First-principles data

r²SCAN+D4 predicts that Ga3AsO6 (space group P-3) has a total spin moment per formula unit of 0.00 μB.
DFT-PBEsol gives CuBe4AlO6 (space group P63/mmc) a total spin moment per formula unit of 0.00 μB.
DFT-r2SCAN gives rock-salt BaPo a total spin moment per formula unit of 0.00 μB.
r²SCAN+rVV10 gives BiTaS2 (space group P-3m1, trigonal) a total spin moment per formula unit of 0.00 μB.
DFT-HSE06 predicts that ZnNiGeO4 (space group Pnma) has a total spin moment per formula unit of 0.00 μB.
HSE06+D3 gives HgSO4 (space group Pmn21, orthorhombic) a total spin moment per formula unit of 0.00 μB.
DFT-r2SCAN predicts that LaNiSb (space group P63/mmc, hexagonal) has a total spin moment per formula unit of 0.00 μB.
DFT-r2SCAN predicts that TaMnFe (space group Imma, orthorhombic) has a total spin moment per formula unit of 3.74 μB.
DFT-PBE gives Sc2TiFe3Si3 (space group Ima2, orthorhombic) a total spin moment per formula unit of 0.00 μB.
DFT-PBE predicts that MnRh3Pd3P4 (space group Amm2, orthorhombic) has a total spin moment per formula unit of 0.00 μB.
DFT-r2SCAN gives LiHo3GeS7 (space group P63, hexagonal) (remark: 4f moments left out) a total spin moment per formula unit of 0.00 μB.
DFT-r2SCAN predicts that PaPt6B2 (space group R-3m, rhombohedral) (remark: the magnetic order is undecided) has a total spin moment per formula unit of 0.9 μB.
r²SCAN+rVV10 predicts that BiCu(CO3)2 (space group P63/mmc, hexagonal) has a total spin moment per formula unit of 0.00 μB.
DFT-HSE06 predicts that CaBeO2 (space group P212121, orthorhombic) has a total spin moment per formula unit of 0.00 μB.
DFT-r2SCAN predicts that V3Mn4Sb (space group Im-3m, cubic) has a total spin moment per formula unit of 5.98 μB.
DFT-r2SCAN gives CsMnHP3O10 (space group C2, monoclinic) a total spin moment per formula unit of 0.00 μB.
DFT (LDA) predicts that CoIrAl2 (space group P4/mmm) has a total spin moment per formula unit of 0.00 μB.
r²SCAN+rVV10 gives BiP8Cl3 (space group Cm, monoclinic) a total spin moment per formula unit of 0.00 μB.
DFT-r2SCAN predicts that CePt2RhB (space group P4/mmm, tetragonal) (remark: another spin order may be lower) has a total spin moment per formula unit of 0.74 μB.
DFT-r2SCAN predicts that LuMgFe8B2 (space group P6/mmm, hexagonal) has a total spin moment per formula unit of 17.83 μB.
DFT-HSE06 gives Fe3Pt (space group R-3m, rhombohedral) a total spin moment per formula unit of 9.69 μB.
r²SCAN+U+rVV10 predicts that W2MoO7 (space group P1) has a total spin moment per formula unit of 2.5 μB.
DFT-r2SCAN gives RbCuFeF6 (space group P1, triclinic) a total spin moment per formula unit of 0.00 μB.
DFT-r2SCAN gives Cu6Zn2Ge (space group P-1) a total spin moment per formula unit of 0.00 μB.